First-principles data

formula, space group, functional, remark, result
BaW2O6, Cmcm, HSE06, -, unit-cell volume 502.2 Å³; number of formula units Z 4
ω-tungsten diboride, -, PBE, -, unit cell volume (Z = 4) 110.9 Å³
SnSeTe, P63mc, PBE+D3(BJ), -, unit-cell volume (Z = 2) 163.2 Å³
FeNi, "Pm-3m, #221", SevenNet-l3i5 (machine-learned potential), -, unit cell volume (Z = 1) 22.56 Å³
CdHgS2, "R3m, #160", PBEsol, -, "volume of the conventional unit cell (hexagonal axes, 12 atoms) 301.6 Å³"
In4Ga3Te6Se, "P-1, #2", r2SCAN, -, volume of the unit cell 383.9 Å³; number of atoms in the cell 14
Sb2AsSe2, "C2/m, #12", r2SCAN+rVV10, -, unit cell volume (Z = 4) 632.0 Å³
CdMg3S3Se, "R3m, #160", PBEsol, -, "volume of the conventional unit cell (hexagonal axes, 24 atoms) 574.8 Å³"
AlB7N8, Pmm2, r2SCAN+D3(BJ), -, volume of the conventional unit cell 150.3 Å³; number of formula units Z 1
Fe2Si2O7, C2/m, r2SCAN+U, -, cell volume (22 atoms) 235.6 Å³; volume per atom 10.71 Å³
PbSnSe2, "R-3m, #166", LDA, -, volume of the unit cell (hexagonal axes) 326.6 Å³; number of formula units Z 3
SrAu2Zn9, "I4_1/amd, #141", r2SCAN, -, volume of the conventional unit cell 802.1 Å³; number of atoms in the cell 48
Mg2BeSe3, "Cc, #9", r2SCAN+D3(BJ)-ATM, -, cell volume 542.8 Å³; number of formula units Z 4; volume per atom 22.62 Å³
WMo3, "Immm, #71", HISS, -, unit cell volume 123.4 Å³; number of atoms in the cell 8
Ba3Si6O12N2, P-3, r2SCAN, -, volume of the unit cell (Z = 1) 317.9 Å³
V2Mn4GeSi, I4mm, r2SCAN, doubtful, unit cell volume 369.8 Å³; number of formula units Z 4
zirconium monosulfide, "P4/nmm, #129", PET-OMAD-S (machine-learned potential), -, cell volume (Z = 2) 68.95 Å³
Ba3TeO4Cl2, "Amm2, #38", r2SCAN, -, cell volume V (Z = 2) 462.8 Å³
LaLu3O6, "Pmn2_1, #31", r2SCAN, -, volume of the unit cell 259.0 Å³; number of formula units Z 2
Na5MnOF5, "R3m, #160", r2SCAN+U, -, unit cell volume (hexagonal axes) 448.2 Å³; number of atoms in the cell 36; volume per atom 12.45 Å³
K2NbO3(OH), "Cc, #9", r2SCAN, -, conventional cell volume (Z = 4) 425.0 Å³; volume per atom 13.28 Å³
Pt3Ag2Cu, P-3m1, PBEsol, -, conventional cell volume (6 atoms) 89.25 Å³; volume per atom 14.87 Å³
BaFeGe2, "C2/m, #12", r2SCAN, -, cell volume V (Z = 4) 371.2 Å³
Sn2C3, "R3m, #160", LDA, -, unit cell volume (hexagonal axes) 408.1 Å³; number of formula units Z 6
PtBr4, Fdd2, HSE06+D3, -, volume of the unit cell 1020 Å³; number of atoms in the cell 40; volume per atom 25.49 Å³
CsKNa2Cd4P4, I4mm, r2SCAN, -, cell volume V 637.4 Å³; number of formula units Z 2
Mg2Pb, Fm-3m, r2SCAN, -, unit cell volume (12 atoms) 317.3 Å³
Ta3Ge5As, "C2, #5", r2SCAN, -, cell volume 290.3 Å³; number of formula units Z 2
indium monoselenide, "I4/mcm, #140", PET-OMat-S (machine-learned potential), -, cell volume V (16 atoms) 462.8 Å³
K2SnAs2, "Ibam, #72", r2SCAN, -, unit cell volume 678.6 Å³; number of atoms in the cell 20
Pd2I2BrCl, "P1, #1", r2SCAN+rVV10, -, unit cell volume 167.2 Å³; number of atoms in the cell 6
InGaTeS, "Pm, #6", vdW-DF2, -, volume of the unit cell 267.3 Å³; number of formula units Z 2; volume per atom 33.41 Å³